Calculated properties

At the HSE06 + SOC level, In<sub>0.0625</sub>Al<sub>0.9375</sub>N/AlN, pseudomorphic on GaN(0001) shows a conduction band step from the first layer to the second layer of 0.409 eV, a computed energy gap of the first layer of 4.72 eV and a computed energy gap of the second layer of 5.08 eV.
According to HSE06 + SOC, GaAs/Zn<sub>0.875</sub>Mg<sub>0.125</sub>Se, pseudomorphic on GaAs(110) (remark: this method failed a lab check: barrier for electrons) has a conduction band step from the first layer to the second layer of 0.075 eV.
According to a dielectric-dependent hybrid + SOC, β-In0.25Ga1.75O3/β-AlIn0.25Ga0.75O3 on β-AlIn0.25Ga0.75O3(010) has a conduction band step from the first layer to the second layer of 0.878 eV, a computed energy gap of the first layer of 4.869 eV and a computed energy gap of the second layer of 5.796 eV.
At the HSE06 + SOC level, Cd0.25Mg0.75S0.875Se0.125/Ge on Ge(110) (remark: this method failed a lab check: barrier for electrons) shows a conduction band step from the first layer to the second layer of -0.246 eV.
At the HSE06 + SOC level, In<sub>0.625</sub>Al<sub>0.3125</sub>Ga<sub>0.0625</sub>P/GaAs, pseudomorphic on GaAs(110) shows a conduction band step from the first layer to the second layer of -0.202 eV, a valence band step from the second layer to the first layer of -0.559 eV, a computed energy gap of the first layer of 2.065 eV and a computed energy gap of the second layer of 1.304 eV.
According to HSE06 + SOC, GaAs<sub>0.4375</sub>P<sub>0.125</sub>Sb<sub>0.4375</sub>/InP, pseudomorphic on InP(001) has a conduction band step from the first layer to the second layer of -0.164 eV, a valence band step from the second layer to the first layer of 0.786 eV, a computed energy gap of the first layer of 0.762 eV and a computed energy gap of the second layer of 1.384 eV.
At the HSE06 + SOC level, In0.1875Al0.1875Ga0.625As0.25Sb0.75/AlAs on In0.49Ga0.51As(110) shows a conduction band step from the first layer to the second layer of 0.0529 eV, a valence band step from the second layer to the first layer of 1.20 eV, a computed energy gap of the first layer of 0.570 eV and a computed energy gap of the second layer of 1.83 eV.
At the HSE06 + SOC level, In<sub>0.75</sub>Al<sub>0.125</sub>Ga<sub>0.125</sub>P/GaAs, pseudomorphic on GaAs(001) shows a conduction band step from the first layer to the second layer of -0.051 eV, a valence band step from the second layer to the first layer of -0.440 eV, a computed energy gap of the first layer of 1.795 eV and a computed energy gap of the second layer of 1.304 eV.
At the HSE06 + SOC level, ZnSe<sub>0.5625</sub>Te<sub>0.4375</sub>/Zn<sub>0.1875</sub>Mg<sub>0.8125</sub>Se, pseudomorphic on InP(001) shows a conduction band step from the first layer to the second layer of 0.093 eV, a valence band step from the second layer to the first layer of 1.242 eV, a computed energy gap of the first layer of 1.885 eV and a computed energy gap of the second layer of 3.220 eV.
At the a dielectric-dependent hybrid + SOC level, Sr0.5Ca0.5Zr0.25Sn0.75O3/SrSnO3 on SrSnO3(001) (remark: this method failed a lab check: barrier for electrons) shows a conduction band step from the first layer to the second layer of -1.091 eV.
According to HSE06 + SOC, In0.375Ga0.625As0.375P0.625/Al0.0625Ga0.9375As on GaAs(001) has a conduction band step from the first layer to the second layer of 0.0134 eV, a valence band step from the second layer to the first layer of -0.200 eV, a computed energy gap of the first layer of 1.56 eV and a computed energy gap of the second layer of 1.37 eV.
At the HSE06 + SOC level, InAs0.6875P0.3125/CdS0.6875Se0.3125 on InP(110) (remark: this method failed a lab check: barrier for electrons) shows a conduction band step from the first layer to the second layer of 0.021 eV.
According to HSE06 + SOC, Cd<sub>0.375</sub>Mg<sub>0.625</sub>Te/CdSe<sub>0.25</sub>Te<sub>0.75</sub>, pseudomorphic on CdTe(001) has a conduction band step from the first layer to the second layer of -0.812 eV, a valence band step from the second layer to the first layer of -0.320 eV, a computed energy gap of the first layer of 2.219 eV and a computed energy gap of the second layer of 1.086 eV.
At the HSE06 + SOC level, Zn<sub>0.75</sub>Cd<sub>0.25</sub>S<sub>0.0625</sub>Se<sub>0.3125</sub>Te<sub>0.625</sub>/ZnTe, pseudomorphic on ZnTe(001) shows a conduction band step from the first layer to the second layer of 0.606 eV, a valence band step from the second layer to the first layer of -0.202 eV, a computed energy gap of the first layer of 1.585 eV and a computed energy gap of the second layer of 1.989 eV.
At the HSE06 + SOC level, In<sub>0.3125</sub>Al<sub>0.6875</sub>P/In<sub>0.1875</sub>Al<sub>0.8125</sub>P, pseudomorphic on GaP(001) shows a conduction band step from the first layer to the second layer of -0.048 eV, a valence band step from the second layer to the first layer of 0.137 eV, a computed energy gap of the first layer of 1.983 eV and a computed energy gap of the second layer of 2.072 eV.
At the HSE06 + SOC level, In<sub>0.4375</sub>Al<sub>0.5</sub>Ga<sub>0.0625</sub>P/In<sub>0.3125</sub>Al<sub>0.0625</sub>Ga<sub>0.625</sub>P, pseudomorphic on GaAs(001) shows a conduction band step from the first layer to the second layer of 0.152 eV, a valence band step from the second layer to the first layer of -0.296 eV, a computed energy gap of the first layer of 2.164 eV and a computed energy gap of the second layer of 2.021 eV.
At the HSE06 + SOC level, Al<sub>0.9375</sub>Ga<sub>0.0625</sub>As/GaAs<sub>0.9375</sub>P<sub>0.0625</sub>, pseudomorphic on GaAs(001) shows a conduction band step from the first layer to the second layer of -0.084 eV, a valence band step from the second layer to the first layer of -0.530 eV, a computed energy gap of the first layer of 1.968 eV and a computed energy gap of the second layer of 1.354 eV.
At the HSE06 + SOC level, In<sub>0.9375</sub>Ga<sub>0.0625</sub>P/AlAs<sub>0.8125</sub>P<sub>0.1875</sub>, pseudomorphic on GaAs(001) shows a conduction band step from the first layer to the second layer of 0.213 eV, a valence band step from the second layer to the first layer of 0.292 eV, a computed energy gap of the first layer of 1.454 eV and a computed energy gap of the second layer of 1.959 eV.